MACE-MPA-0 (machine-learned potential) predicts that ZnTe in P6422 has a cell volume V (Z = 3) of 159.4 Å³.
r²SCAN predicts that rhombohedral Al3B2As5 in R3m has a cell volume V (hexagonal axes) of 575.5 Å³ and a number of atoms in the cell of 30.